orthorhombic Y2Mo3O12 (Pbcn); DFT (r2SCAN); vibrational entropy (50 K) 60 J/(mol K); vibrational entropy (100 K) 148 J/(mol K); vibrational entropy (200 K) 303 J/(mol K); vibrational entropy (298 K) 420 J/(mol K); vibrational entropy (600 K) 668 J/(mol K); vibrational entropy (1000 K) 872 J/(mol K)